CsBeCl₃ (space group C2/m, monoclinic), at 300 K; r2SCAN+rVV10; lattice thermal conductivity κL of an individual 100 nm crystallite along the a axis 0.50 W m-1 K-1; κL along b in a single 100 nm grain 0.59 W m-1 K-1; κL along c in a single 100 nm grain 0.42 W m-1 K-1
ZnSnAsP (space group I2₁2₁2₁, orthorhombic), at 300 K; r²SCAN; lattice thermal conductivity κL of an individual 100 nm crystallite along the a axis 6.5 W m-1 K-1; κL along b in a single 100 nm grain 6.8 W m-1 K-1; κL along c in a single 100 nm grain 5.8 W m-1 K-1
barium hydride iodide (BaHI) (space group P4/nmm, tetragonal), at 300 K; r2SCAN+rVV10; lattice thermal conductivity κL of an individual 100 nm crystallite along the a axis 2.0 W m-1 K-1; κL along b in a single 100 nm grain 2.0 W m-1 K-1; κL along c in a single 100 nm grain 1.2 W m-1 K-1
trimanganese tetraoxide (Mn₃O₄) (space group Pbcm, orthorhombic), at 300 K; r2SCAN+U; lattice thermal conductivity κL of an individual 100 nm crystallite along the a axis 3.9 W m-1 K-1; κL along b in a single 100 nm grain 2.9 W m-1 K-1; κL along c in a single 100 nm grain 3.5 W m-1 K-1
Bi₂TeO₆ (space group P2₁/c, monoclinic), at 300 K; r²SCAN; lattice thermal conductivity κL of an individual 100 nm crystallite along the a axis 3.7 W m-1 K-1; κL along b in a single 100 nm grain 1.3 W m-1 K-1; κL along c in a single 100 nm grain 1.9 W m-1 K-1
YMnGeO₅ (space group P1̄, triclinic), at 300 K; r2SCAN+U; lattice thermal conductivity κL of an individual 100 nm crystallite along the a axis 2.9 W m-1 K-1; κL along b in a single 100 nm grain 3.3 W m-1 K-1; κL along c in a single 100 nm grain 3.1 W m-1 K-1
manganese chromate (MnCrO₄) (space group Cmcm, orthorhombic), at 600 K; r2SCAN+U; lattice thermal conductivity κL of an individual 100 nm crystallite along the a axis 3.5 W m-1 K-1; κL along b in a single 100 nm grain 2.2 W m-1 K-1; κL along c in a single 100 nm grain 2.5 W m-1 K-1
wurtz-stannite Cu₂MnSiS₄, at 600 K; r²SCAN; lattice thermal conductivity κL of an individual 100 nm crystallite along the a axis 1.4 W m-1 K-1; κL along b in a single 100 nm grain 1.2 W m-1 K-1; κL along c in a single 100 nm grain 1.5 W m-1 K-1
SrMgSi (space group Pnma, orthorhombic), at 600 K; r²SCAN; lattice thermal conductivity κL of an individual 100 nm crystallite along the a axis 1.4 W m-1 K-1; κL along b in a single 100 nm grain 1.7 W m-1 K-1; κL along c in a single 100 nm grain 1.2 W m-1 K-1
La₃AgGeS₇ (space group P6₃, hexagonal), at 300 K; r²SCAN; lattice thermal conductivity κL of an individual 100 nm crystallite along the a axis 1.1 W m-1 K-1; κL along b in a single 100 nm grain 1.1 W m-1 K-1; κL along c in a single 100 nm grain 2.5 W m-1 K-1
Si₂Te (space group Cmcm, orthorhombic), at 600 K; r2SCAN+rVV10; lattice thermal conductivity κL of an individual 100 nm crystallite along the a axis 9.3 W m-1 K-1; κL along b in a single 100 nm grain 0.44 W m-1 K-1; κL along c in a single 100 nm grain 6.0 W m-1 K-1
Ca₂BiScO₆ (space group P2₁/c, monoclinic), at 600 K; r²SCAN; lattice thermal conductivity κL of an individual 100 nm crystallite along the a axis 1.9 W m-1 K-1; κL along b in a single 100 nm grain 1.9 W m-1 K-1; κL along c in a single 100 nm grain 2.0 W m-1 K-1
InGeWO₆ (space group P4₂nm, tetragonal), at 300 K; r2SCAN+U; lattice thermal conductivity κL of an individual 100 nm crystallite along the a axis 9.1 W m-1 K-1; κL along b in a single 100 nm grain 9.1 W m-1 K-1; κL along c in a single 100 nm grain 8.0 W m-1 K-1
Ce₃FeAlS₇ (space group P6₃, hexagonal), at 300 K; r²SCAN; lattice thermal conductivity κL of an individual 100 nm crystallite along the a axis 0.62 W m-1 K-1; κL along b in a single 100 nm grain 0.62 W m-1 K-1; κL along c in a single 100 nm grain 1.0 W m-1 K-1
MnP₂O₇ (space group P2₁, monoclinic), at 300 K; r2SCAN+U; lattice thermal conductivity κL of an individual 100 nm crystallite along the a axis 4.9 W m-1 K-1; κL along b in a single 100 nm grain 2.9 W m-1 K-1; κL along c in a single 100 nm grain 3.6 W m-1 K-1
ZnSiTeO₆ (space group P3̄1c, trigonal), at 300 K; r²SCAN; lattice thermal conductivity κL of an individual 100 nm crystallite along the a axis 6.4 W m-1 K-1; κL along b in a single 100 nm grain 6.4 W m-1 K-1; κL along c in a single 100 nm grain 3.7 W m-1 K-1
ErMoO₄F (space group P2₁/c, monoclinic), at 600 K; r²SCAN; lattice thermal conductivity κL of an individual 100 nm crystallite along the a axis 1.4 W m-1 K-1; κL along b in a single 100 nm grain 1.3 W m-1 K-1; κL along c in a single 100 nm grain 1.5 W m-1 K-1
MnGaSe₃ (space group Cmc2₁, orthorhombic), at 300 K; r2SCAN+rVV10 (remark: metallic, and in good metals electrons carry most of the heat; the lattice part leaves out scattering by electrons, so may be too high); lattice thermal conductivity κL of an individual 100 nm crystallite along the a axis 4.5 W m-1 K-1; κL along b in a single 100 nm grain 0.41 W m-1 K-1; κL along c in a single 100 nm grain 3.2 W m-1 K-1
MgFeSiO4 (space group Pnma), at 300 K; r2SCAN+U; lattice thermal conductivity κL of an individual 100 nm crystallite along the a axis 3.1 W m-1 K-1; κL along b in a single 100 nm grain 5.3 W m-1 K-1; κL along c in a single 100 nm grain 5.4 W m-1 K-1
Sr4Cu2WMoO12 (space group P4/m), at 300 K; r²SCAN; lattice thermal conductivity κL of an individual 100 nm crystallite along the a axis 2.1 W m-1 K-1; κL along b in a single 100 nm grain 2.1 W m-1 K-1; κL along c in a single 100 nm grain 1.7 W m-1 K-1
tungsten telluride (WTe₂) (space group P6̄m2, hexagonal), at 300 K; r2SCAN+rVV10; lattice thermal conductivity κL of an individual 100 nm crystallite along the a axis 12 W m-1 K-1; κL along b in a single 100 nm grain 12 W m-1 K-1; κL along c in a single 100 nm grain 0.33 W m-1 K-1
Gd₂Pd₂O₅ (space group P4₂/m, tetragonal), at 600 K; r²SCAN; lattice thermal conductivity κL of an individual 100 nm crystallite along the a axis 2.1 W m-1 K-1; κL along b in a single 100 nm grain 2.1 W m-1 K-1; κL along c in a single 100 nm grain 3.3 W m-1 K-1
MgTi₂VO₆ (space group R3, rhombohedral), at 300 K; r2SCAN+U; lattice thermal conductivity κL of an individual 100 nm crystallite along the a axis 8.0 W m-1 K-1; κL along b in a single 100 nm grain 8.0 W m-1 K-1; κL along c in a single 100 nm grain 8.2 W m-1 K-1
ErCrTeO₆ (space group P3̄1c, trigonal), at 300 K; r2SCAN+U; lattice thermal conductivity κL of an individual 100 nm crystallite along the a axis 7.9 W m-1 K-1; κL along b in a single 100 nm grain 7.9 W m-1 K-1; κL along c in a single 100 nm grain 6.5 W m-1 K-1